First-principles data

## Nb5Pt3O [P63/mcm]
r2SCAN results
absorption of a small sphere in water (400 to 700 nm): 11 μm²/μm³
absorption of a small sphere in water (700 to 1350 nm): 4.2 μm²/μm³

## Y2Ir2Al3 [C2/m, monoclinic]
r2SCAN results
absorption of a small sphere in water (400 to 700 nm): 18 μm²/μm³
absorption of a small sphere in water (700 to 1350 nm): 6.1 μm²/μm³

## TaPd2Te3 [P21/m, monoclinic]
r2SCAN+rVV10 results
absorption of a small sphere in water (400 to 700 nm): 12 μm²/μm³
absorption of a small sphere in water (700 to 1350 nm): 5.4 μm²/μm³

## ScHfNi2Sb2 [I-42d, tetragonal]
r2SCAN results
absorption of a small sphere in water (400 to 700 nm): 8.1 μm²/μm³
absorption of a small sphere in water (700 to 1350 nm): 2.8 μm²/μm³

## cubic perovskite SrRuO3
r2SCAN results
absorption of a small sphere in water (400 to 700 nm): 5.8 μm²/μm³
absorption of a small sphere in water (700 to 1350 nm): 32 μm²/μm³

## Nd2Pd3Ge5 [Ibam, orthorhombic]
r2SCAN results
absorption of a small sphere in water (400 to 700 nm): 16 μm²/μm³
absorption of a small sphere in water (700 to 1350 nm): 5.5 μm²/μm³

## Sr2MgAu4Sn3 [P-4m2]
r2SCAN results
absorption of a small sphere in water (400 to 700 nm): 20 μm²/μm³
absorption of a small sphere in water (700 to 1350 nm): 6.9 μm²/μm³

## ordered Mg0.5Zn0.5Pd3 [P4/mmm, tetragonal]
r2SCAN results
absorption of a small sphere in water (400 to 700 nm): 16 μm²/μm³
absorption of a small sphere in water (700 to 1350 nm): 5.1 μm²/μm³

## MgRh2 [Cm, monoclinic]
r2SCAN results
absorption of a small sphere in water (400 to 700 nm): 13 μm²/μm³
absorption of a small sphere in water (700 to 1350 nm): 3.2 μm²/μm³

## Ti5Ga4 [P63/mcm, hexagonal]
r2SCAN results
absorption of a small sphere in water (400 to 700 nm): 16 μm²/μm³
absorption of a small sphere in water (700 to 1350 nm): 5.3 μm²/μm³

## TiNbPd4 [Pmmm, orthorhombic]
r2SCAN results
absorption of a small sphere in water (400 to 700 nm): 9.3 μm²/μm³
absorption of a small sphere in water (700 to 1350 nm): 5.0 μm²/μm³

## ZrNb2Mo [Immm]
r2SCAN results
absorption of a small sphere in water (400 to 700 nm): 12 μm²/μm³
absorption of a small sphere in water (700 to 1350 nm): 4.3 μm²/μm³